Crystal & Space group & System & Method & Result \\
\hline
Mn3Pt & No. 221 & biaxially strained by +3% in the (110) plane & PET-OMat-S (machine-learned potential) & strain-induced change in total energy 25.33 meV atom⁻¹; mean in-plane stress σ_∥ (positive = tensile) 9.213 GPa \\
TiMoSe2Te2 & No. 156 & biaxially strained by +0.8% in the (0001) plane & r2SCAN+rVV10 & strain-induced change in total energy 1.353 meV atom⁻¹; mean in-plane stress σ_∥ (positive = tensile) 1.255 GPa \\
RbScTe2 & No. 166 & -0.5% [1-100] uniaxial strain & DFT (PBEsol) & strain-induced change in total energy 0.113 meV atom⁻¹; σ_uniaxial (tensile > 0) -0.220 GPa \\
GaGeP & P3m1 & +4.5% shear strain between [0001] and [11-20] & Hartree-Fock+SOC & strain-induced change in total energy 8.601 meV atom⁻¹; τ 2.762 GPa \\